We ran PBEsol on SnMgTe2 (R-3m) (2 GPa) and found that its lowest optical phonon at the zone centre (negative if imaginary) is 54.17 cm⁻¹.

When PtMo2Ti (P4_2/mmc) is calculated with MACE-MPA-0 (machine-learned potential), the lowest optical phonon at the zone centre (negative if imaginary) is 23.56 cm⁻¹.

When RuNaF6 (R-3) is calculated with HSE06 (remark: doubtful: it relaxed to a cell whose proportions differ from the given one's by over 8%), the lowest optical phonon at the zone centre (negative if imaginary) is 27.07 cm⁻¹.

We ran HSE03 on CdScLaHg (F-43m) and found that its lowest optical phonon at the zone centre (negative if imaginary) is 65.03 cm⁻¹.